r²SCAN+rVV10 with HSE06 band edges predicts that magnesium on the sodium site (Mg_Na) in NaDySe2 [R-3m, rhombohedral] (in the growth that favours it most) has a formation energy ΔEf with the Fermi level at the center of the bandgap of -0.58 eV.
r²SCAN+U gives inverse spinel NiGa2O4 [Imma, orthorhombic] a calculated Kane energy at the minimum direct band gap of 0.00 eV, a calculated offset of the absorption edge above Eg of 1.40 eV, an optical anisotropy Δn (589 nm) of 0.013 and a refractive index at a wavelength of 589 nm of 2.07.